DFT results

PBEsol+DMFT predicts that Ni5GaSe2 [I4/mmm] (-1% isotropic strain within the (001) plane) has a Sommerfeld coefficient γ of 12.840 mJ/(mol K²).